{"compound": "LiTiCoGe", "space_group": "F-43m", "method": "r2SCAN meta-GGA", "average volume per atom [Å3/atom]": 12.1}